Calculated properties

Q: What does PBE+D3 give for C15 TaCo2 (space group Fd-3m, cubic)?
A: The spin moment of Co is 0.33 μB.